Computed values

Compound & Symmetry & Theory & Result \\
\hline
Cd$_{3}$HgS$_{3}$Se & P3m1, no. 156 & PBEsol & cell volume V 205.4 Å³; number of atoms in the cell 8 \\
Ag$_{3}$CuSn$_{2}$ & Immm, no. 71 & PET-OMat-S (machine-learned potential) & conventional cell volume (12 atoms) 239.5 Å³; volume per atom 19.96 Å³ \\
Zr2I5Cl & Amm2 & vdW-DF3-opt2 & unit cell volume (16 atoms) 583.2 Å³ \\
magnesium difluoride & Im$\bar{3}$m, no. 229 & PBE & volume of the unit cell (Z = 12) 1170 Å³ \\